r²SCAN+SOC gives Ti$_{4}$Co$_{3}$ intermetallic (R$\bar{3}$) a Co orbital moment for magnetization along the c axis of 0.041 μB and an orbital moment of Co for a-axis magnetisation of 0.041 μB.